First-principles data

[DFT-PBEsol] Ag2GeSTe2 (010) (space group Cmc21), slab thickness = 3.6 Å: E_vac − E_VBM = 5.1 eV
[r2SCAN+rVV10] Bi2Mn2Ba (101) (space group I4/mmm), top layer Bi, then Mn, from the bulk band edges: E_vac − E_VBM = 4.4 eV
[DFT (r2SCAN)] phase III potassium nitrate (11-20), top layer O, then KNO, from the bulk band edges: E_vac − E_VBM = 6.5 eV
[r2SCAN+U] VCrGa2O6 (11-20) (space group R3), top layer O, then 2 O, from the bulk band edges: E_vac − E_VBM = 6.0 eV
[DFT (r2SCAN)] As4Te4 (space group P21/c), (120) surface: E_vac − E_VBM = 4.8 eV
[hybrid DFT (HSE06)] MnCrO4 (manganese chromate) (space group Cmcm), (112) surface plane, top layer O, then O, O and CrO, from the bulk band edges: E_vac − E_VBM = 7.0 eV
[DFT (r2SCAN)] TiPtO4 (100) (space group I41md): E_vac − E_VBM = 7.0 eV
[r2SCAN+U] MnGeB2O6 (0001) (space group R-3), top layer a half-occupied layer of Mn, then BO3, from the bulk band edges: E_vac − E_VBM = 4.8 eV
[hybrid DFT (HSE06)] TiSr2BaO5 (001) (space group Immm), top layer Sr, then 2 O, from the bulk band edges: E_vac − E_VBM = 2.7 eV
[r2SCAN+rVV10] SnCo2Ti2Te (110) (space group I-42d), NSP calculation: E_vac − E_VBM = 4.4 eV
[hybrid DFT (HSE06)] ZnGeN2 (zinc germanium nitride) (space group I-42d), (110) surface plane, slab thickness = 9.6 Å: E_vac − E_VBM = 6.5 eV
[DFT (r2SCAN)] InAsTe3 (space group P21/m), (001) surface: E_vac − E_VBM = 5.3 eV
[hybrid DFT (HSE06)] Ba(N3)2 (barium azide) (space group P21/m), (101) surface plane, top layer 2 N, then N, from the bulk band edges: E_vac − E_VBM = 7.4 eV
[hybrid DFT (HSE06)] Rb2GeB4O9 (100) (space group P21), top layer O (out of BO), then B, O, O, BO, O, 2 O, BO, B (out of BO) and Rb3Ge2O2, from the bulk band edges: E_vac − E_VBM = 7.4 eV
[hybrid DFT (HSE06)] Sn2Zn3O7 (100) (space group Cmc21), top layer ZnO, then O, from the bulk band edges: E_vac − E_VBM = 7.5 eV
[hybrid DFT (HSE06)] monoclinic scandium oxyfluoride (100), top layer F, then Sc, from the bulk band edges: E_vac − E_VBM = 8.7 eV
[hybrid DFT (HSE06)] Co2Ge3O8 (space group C2/m), (100) surface, 9.5 Å film: E_vac − E_VBM = 5.9 eV
[r2SCAN+rVV10] vacancy-ordered double perovskite cesium tin(IV) iodide (331), top layer CsI3, then Sn, from the bulk band edges: E_vac − E_VBM = 5.7 eV; vs measured: Cs2SnI6 (Fm-3m): surface ionisation energy = 5.92 eV (approximate value, X-ray photoelectron spectroscopy)
[hybrid DFT (HSE06)] LaYAs2O8 (101) (space group I-4), top layer Y, then O, from the bulk band edges: E_vac − E_VBM = 7.5 eV
[hybrid DFT (HSE06)] Sn2ZrBa3O9 (10-10) (space group P-3m1), top layer a half-occupied layer of O, then BaSnO, 2 O and BaZrO, from the bulk band edges: E_vac − E_VBM = 7.2 eV
[hybrid DFT (HSE06)] Cu2CdSiSe4 (space group I-42m), (102) surface, ending in Se over Cu2CdSiSe2, from the bulk band edges: E_vac − E_VBM = 5.8 eV
[vdW-DF3-opt2] Ag2MgGeS4 (100) (space group I-4), slab thickness = 14.1 Å: E_vac − E_VBM = 6.2 eV
[hybrid DFT (HSE06)] BiZnSr2N (001) (space group P21/m), top layer Sr, then Bi, from the bulk band edges: E_vac − E_VBM = 2.5 eV
[hybrid DFT (HSE06)] CuGePS (11-20) (space group R3m), slab thickness = 7.5 Å: E_vac − E_VBM = 5.7 eV
[HSEsol] MgSbSe2I (100) (space group C2/m), slab thickness = 13.2 Å: E_vac − E_VBM = 6.0 eV
[r2SCAN+U] Ca3NiMnO6 (space group R-3c), (02-21) surface, ending in O (out of CaNiO2) over O and Ca, from the bulk band edges: E_vac − E_VBM = 5.5 eV
[hybrid DFT (HSE06)] GaVO4 (gallium vanadate) (space group Cmcm), (112) surface plane, top layer 2 O, then O, from the bulk band edges: E_vac − E_VBM = 9.2 eV